Calculations on WTa (space group No. 65) with MACE-MPA-0 (machine-learned potential) yield a cell volume V of 67.95 Å³ and a number of atoms in the cell of 4.
Calculations on PtTe (space group P63/mmc) with DFT-r2SCAN yield a cell volume V (Z = 2) of 87.57 Å³ and a volume per atom of 21.89 Å³.
With DFT-r2SCAN, we obtain for ordered Ta0.5Nb0.5WS4 (space group No. 35) a cell volume V (24 atoms) of 471.0 Å³.
With r2SCAN+rVV10, we obtain for Cu7Cs (space group No. 12) a cell volume V (64 atoms) of 1503 Å³.